tetragonal Ni12FeSi3 (space group P4/mmm)
functional: DFT (r2SCAN)
net moment: 0.4 μB/atom

tetragonal Al7PdLa2 (space group P-4m2)
functional: DFT (r2SCAN)
field gradient Vzz (La): 3.28 ×10²¹ V/m²
field gradient's asymmetry (La): 0.87
quadrupole coupling size (La): 16.3 MHz
highest NQR line (La): 3.21 MHz
field gradient Vzz (Pd): -3.11 ×10²¹ V/m²
field gradient's asymmetry (Pd): 0.00

Rb3AlO3 (space group C2/m), holes
functional: r²SCAN with spin–orbit coupling
remark: The holes are so heavy that they may hop rather than move in bands, which the calculation assumes
Seebeck coefficient at 600 K (doping 1e+18 per cm³): 841 μV/K
Seebeck coefficient at 600 K (doping 1e+19 per cm³): 643 μV/K
Seebeck coefficient at 600 K (doping 1e+20 per cm³): 445 μV/K
Seebeck coefficient at 600 K (doping 1e+21 per cm³): 248 μV/K

K2PbSe2O8 (space group R-3m)
functional: DFT-PBEsol
lowest optical phonon at the zone centre (negative if imaginary): -29.77 cm⁻¹
mean electronic relative permittivity: 3.316
long-wavelength refractive index (mean over directions): 1.821
birefringence (extraordinary less ordinary index): -0.120

monoclinic TiWSiGe3 (space group C2)
functional: mBEEF
density of states within about 0.4 eV of the Fermi level: 0.380 states/eV per atom

tetragonal La2CaSe4(001) (space group I-42d), top layer half a layer of La, then 2 Se
functional: r²SCAN+rVV10
filled surface states above valence top: 0.19 eV
tensile surface stress averaged over directions: 0.7 N/m

TiNb5C3 (space group P31m)
functional: DFT-PBEsol
volume: 14 Å³/atom

cubic NiLaSb (space group F-43m)
functional: DFT (r2SCAN)
mean Bader charge (La): 1.41 e
mean Bader charge (Ni): -0.53 e
mean Bader charge (Sb): -0.88 e